Calculated properties

With r²SCAN, we obtain for Hf2Ni3Rh3 (space group #47) an elastic modulus c44 of 134 GPa, an elastic modulus c55 of 130 GPa and an elastic modulus c66 of 140 GPa.
With r²SCAN, we obtain for Sc4NiPt3 (space group Pmmm) an elastic modulus c11 of 192 GPa, an elastic modulus c12 of 120 GPa, an elastic modulus c13 of 117 GPa, an elastic modulus c22 of 209 GPa, an elastic modulus c23 of 96.3 GPa and an elastic modulus c33 of 205 GPa.
Calculations on Ba2CaAsO6 (space group #225) with r²SCAN yield an elastic modulus c11 of 220 GPa, an elastic modulus c12 of 72.4 GPa and an elastic modulus c44 of 57.1 GPa.
Calculations on Mo12Al3Si (space group #47) with r²SCAN yield an elastic modulus c11 of 465 GPa, an elastic modulus c12 of 130 GPa, an elastic modulus c13 of 132 GPa, an elastic modulus c22 of 465 GPa, an elastic modulus c23 of 131 GPa and an elastic modulus c33 of 465 GPa.
Calculations on ScAuZn2 (space group F-43m) with r²SCAN yield an elastic modulus c11 of 120 GPa, an elastic modulus c12 of 102 GPa and an elastic modulus c44 of 50.2 GPa.
With r²SCAN, we obtain for Mg2CoSi2 (space group #12) an elastic modulus c46 of 0.5 GPa.
With r2SCAN+rVV10, we obtain for C18H12F4MnN2O6 (space group #2) an elastic modulus c11 of 25.8 GPa, an elastic modulus c12 of 20.4 GPa, an elastic modulus c13 of 19.5 GPa, an elastic modulus c22 of 68.9 GPa, an elastic modulus c23 of 43.5 GPa and an elastic modulus c33 of 46.0 GPa.
With r2SCAN+U, we obtain for FeIrO5 (space group P-1) an elastic modulus c44 of 76.9 GPa, an elastic modulus c55 of 84.1 GPa, an elastic modulus c66 of 64.5 GPa, an elastic modulus c14 of 2.6 GPa, an elastic modulus c15 of -18.2 GPa and an elastic modulus c16 of 2.1 GPa.
Calculations on NiAs-type titanium monoantimonide (space group #194) with r²SCAN yield an elastic modulus c11 of 132 GPa, an elastic modulus c12 of 65.8 GPa, an elastic modulus c13 of 82.1 GPa, an elastic modulus c33 of 134 GPa and an elastic modulus c44 of 95.2 GPa.
Calculations on LaNi2Al3 (space group #63) with r²SCAN yield an elastic modulus c44 of 68.8 GPa, an elastic modulus c55 of 67.7 GPa and an elastic modulus c66 of 51.9 GPa.
With r²SCAN, we obtain for Rh3Zn2 (space group #123) an elastic modulus c11 of 283 GPa, an elastic modulus c12 of 163 GPa, an elastic modulus c13 of 186 GPa, an elastic modulus c33 of 253 GPa, an elastic modulus c44 of 137 GPa and an elastic modulus c66 of 113 GPa.
With r²SCAN, we obtain for Y6AsP3S2 (space group C2/m) an elastic modulus c44 of 89.7 GPa, an elastic modulus c55 of 55.0 GPa, an elastic modulus c66 of 51.1 GPa, an elastic modulus c15 of 18.2 GPa, an elastic modulus c25 of -9.4 GPa and an elastic modulus c35 of -7.1 GPa.
With r²SCAN, we obtain for CaPdGa (space group #62) an elastic modulus c11 of 85.7 GPa, an elastic modulus c12 of 49.4 GPa, an elastic modulus c13 of 67.5 GPa, an elastic modulus c22 of 96.6 GPa, an elastic modulus c23 of 85.8 GPa and an elastic modulus c33 of 97.1 GPa.
Calculations on HoTaO4 (space group P2/c) with r²SCAN yield an elastic modulus c44 of 64.9 GPa, an elastic modulus c55 of 78.1 GPa, an elastic modulus c66 of 76.9 GPa, an elastic modulus c15 of 19.8 GPa, an elastic modulus c25 of -7.0 GPa and an elastic modulus c35 of 13.8 GPa.
With r²SCAN, we obtain for Ba2Pd3Zn (space group #25) an elastic modulus c44 of 16.4 GPa, an elastic modulus c55 of 18.9 GPa and an elastic modulus c66 of 20.2 GPa.
With r2SCAN+rVV10 and r2SCAN, we obtain for Cd2Ge2As3P (space group #5) an elastic modulus c11 of 108 GPa, an elastic modulus c12 of 53.1 GPa, an elastic modulus c13 of 36.9 GPa, an elastic modulus c22 of 101 GPa, an elastic modulus c23 of 52.2 GPa and an elastic modulus c33 of 113 GPa.
Calculations on CaB2C6 (space group Fmm2) with r²SCAN yield an elastic modulus c11 of 643 GPa, an elastic modulus c12 of 1.4 GPa, an elastic modulus c13 of 101 GPa, an elastic modulus c22 of 131 GPa, an elastic modulus c23 of 1.7 GPa and an elastic modulus c33 of 638 GPa.
With r²SCAN, we obtain for Ca2AgCuF8 (space group #2) an elastic modulus c24 of -17.4 GPa, an elastic modulus c25 of 3.0 GPa, an elastic modulus c26 of -11.9 GPa, an elastic modulus c34 of -4.2 GPa, an elastic modulus c35 of -1.1 GPa and an elastic modulus c36 of -2.9 GPa.
Calculations on TaMnCoGa (space group #216) with r²SCAN yield an elastic modulus c11 of 389 GPa, an elastic modulus c12 of 155 GPa and an elastic modulus c44 of 144 GPa.
Calculations on Zr6NbZn (space group Fmmm) with r²SCAN yield an elastic modulus c11 of 140 GPa, an elastic modulus c12 of 92.4 GPa, an elastic modulus c13 of 61.3 GPa, an elastic modulus c22 of 118 GPa, an elastic modulus c23 of 88.7 GPa and an elastic modulus c33 of 156 GPa.
Calculations on Pr5Sn3 (space group #140) with r²SCAN yield an elastic modulus c11 of 107 GPa, an elastic modulus c12 of 42.9 GPa, an elastic modulus c13 of 28.1 GPa, an elastic modulus c33 of 68.8 GPa, an elastic modulus c44 of 11.8 GPa and an elastic modulus c66 of 36.2 GPa.
With r²SCAN, we obtain for Sr3Ca4Sn4 (space group #71) an elastic modulus c44 of 13.3 GPa, an elastic modulus c55 of 17.9 GPa and an elastic modulus c66 of 31.7 GPa.
Calculations on PS3F (space group #7) with r2SCAN+rVV10 and r2SCAN yield an elastic modulus c11 of 28.3 GPa, an elastic modulus c12 of 6.0 GPa, an elastic modulus c13 of 2.5 GPa, an elastic modulus c22 of 25.5 GPa, an elastic modulus c23 of 8.5 GPa and an elastic modulus c33 of 20.7 GPa.
With r²SCAN, we obtain for ScZr3Fe8 (space group #160) an elastic modulus c11 of 248 GPa, an elastic modulus c12 of 78.7 GPa, an elastic modulus c13 of 72.0 GPa, an elastic modulus c33 of 255 GPa, an elastic modulus c44 of 76.3 GPa and an elastic modulus c14 of -11.1 GPa.
Calculations on Y3IrO6 (space group #148) with r²SCAN yield an elastic modulus c11 of 286 GPa, an elastic modulus c12 of 141 GPa, an elastic modulus c13 of 127 GPa, an elastic modulus c33 of 85.8 GPa, an elastic modulus c44 of 62.1 GPa and an elastic modulus c14 of 0.9 GPa.
Calculations on Sr3Pt7Cu2 (space group #166) with r²SCAN yield an elastic modulus c11 of 224 GPa, an elastic modulus c12 of 105 GPa, an elastic modulus c13 of 90.2 GPa, an elastic modulus c33 of 226 GPa, an elastic modulus c44 of 49.6 GPa and an elastic modulus c14 of 7.3 GPa.
With r²SCAN, we obtain for CoAl2Si2 (space group #12) an elastic modulus c44 of 62.5 GPa, an elastic modulus c55 of 77.5 GPa, an elastic modulus c66 of 44.9 GPa, an elastic modulus c15 of -11.3 GPa, an elastic modulus c25 of -3.2 GPa and an elastic modulus c35 of -21.5 GPa.
With r²SCAN, we obtain for W2RhIr2B5 (space group #44) an elastic modulus c44 of 187 GPa, an elastic modulus c55 of 164 GPa and an elastic modulus c66 of 179 GPa.
Calculations on Sc2CF2 (space group #164) with r2SCAN+rVV10 yield an elastic modulus c11 of 282 GPa, an elastic modulus c12 of 82.0 GPa, an elastic modulus c13 of 71.5 GPa, an elastic modulus c33 of 60.1 GPa, an elastic modulus c44 of 84.6 GPa and an elastic modulus c14 of 11.0 GPa.
With r2SCAN+U, we obtain for Sr4FeMoO8 (space group C2/m) an elastic modulus c46 of -4.5 GPa.
With r2SCAN+U, we obtain for SrCuNi2F8 (space group #65) an elastic modulus c44 of 9.6 GPa, an elastic modulus c55 of 41.6 GPa and an elastic modulus c66 of 8.6 GPa.
With r²SCAN, we obtain for TiPdZn (space group #194) an elastic modulus c11 of 267 GPa, an elastic modulus c12 of 127 GPa, an elastic modulus c13 of 75.2 GPa, an elastic modulus c33 of 257 GPa and an elastic modulus c44 of 33.7 GPa.